With HSE06 with spin–orbit coupling, we obtain for electrons in Sc₂S₃ (No. 15) a highest power factor over relaxation time (with a coefficient of at least 100 microvolt per K, 300 K) of 12 ×10¹⁰ W/(m K² s). With r2SCAN with spin–orbit coupling, we obtain for holes in CsNdS₂ (No. 166) a highest power factor over relaxation time (with a coefficient of at least 100 microvolt per K, 300 K) of 11 ×10¹⁰ W/(m K² s). Calculations on electrons in Zn₃BeO₄ (No. 31) with r2SCAN with spin–orbit coupling yield a highest power factor over relaxation time (300 K) of 2.2 ×10¹⁰ W/(m K² s), a highest power factor over relaxation time (600 K) of 6.1 ×10¹⁰ W/(m K² s) and a highest power factor over relaxation time (900 K) of 11 ×10¹⁰ W/(m K² s). Calculations on holes in Ba₂ZnBiP (No. 11) with HSE06 with spin–orbit coupling yield a highest power factor over relaxation time (300 K) of 3.4 ×10¹⁰ W/(m K² s), a highest power factor over relaxation time (600 K) of 11 ×10¹⁰ W/(m K² s) and a highest power factor over relaxation time (900 K) of 17 ×10¹⁰ W/(m K² s). Calculations on holes in Cu2GaAlTe4 (I-42m) with r2SCAN with spin–orbit coupling (remark: The undoped crystal's own electrons and holes change the coefficient by 10 μV/K or more up to 10¹⁸ per cm³ at 600 K and up to 10¹⁹ at 900 K, and the second set's often at heavier doping and lower temperature too. Those values, of which some even have their sign reversed, hang on the gap, and on giving electrons and holes the same relaxation time. r2SCAN usually makes a gap too narrow. HSE06 gives these bands a gap of 0.88 eV) yield a highest power factor over relaxation time (300 K) of 5.5 ×10¹⁰ W/(m K² s), a highest power factor over relaxation time (600 K) of 22 ×10¹⁰ W/(m K² s) and a highest power factor over relaxation time (900 K) of 45 ×10¹⁰ W/(m K² s). With r2SCAN with spin–orbit coupling, we obtain for holes in CdO (Fm-3m) (remark: The undoped crystal's own electrons and holes change the coefficient by 10 μV/K or more up to 10¹⁹ per cm³ at 300 K, up to 10²⁰ at 600 K and up to 10²¹ at 900 K, and the second set's often at heavier doping and lower temperature too. Those values, of which some even have their sign reversed, hang on the gap, and on giving electrons and holes the same relaxation time. r2SCAN usually makes a gap too narrow. HSE06 gives these bands a gap of 0.88 eV) a highest power factor over relaxation time (300 K) of 100 ×10¹⁰ W/(m K² s), a highest power factor over relaxation time (600 K) of 190 ×10¹⁰ W/(m K² s) and a highest power factor over relaxation time (900 K) of 230 ×10¹⁰ W/(m K² s). Calculations on holes in Ca₂PO₃N (No. 62) with HSE06 with spin–orbit coupling yield a highest power factor over relaxation time (300 K) of 8.6 ×10¹⁰ W/(m K² s), a highest power factor over relaxation time (600 K) of 19 ×10¹⁰ W/(m K² s) and a highest power factor over relaxation time (900 K) of 28 ×10¹⁰ W/(m K² s). With HSE06 with spin–orbit coupling, we obtain for holes in Cs₂RbBiF₆ (No. 225) a highest power factor over relaxation time (300 K) of 15 ×10¹⁰ W/(m K² s), a highest power factor over relaxation time (600 K) of 18 ×10¹⁰ W/(m K² s) and a highest power factor over relaxation time (900 K) of 15 ×10¹⁰ W/(m K² s).